hexagonal Ni$_7$V in #187 / LDA / V/N 10.2 A^3/atom
Pb2TeO6 in P-31c / r2SCAN / V/N 15.4 A^3/atom
orthorhombic Sm₃AgN in Imma / r2SCAN / V/N 23.3 A^3/atom
cubic AsS$_2$ in #205 / rev-vdW-DF2 / V/N 19.5 A^3/atom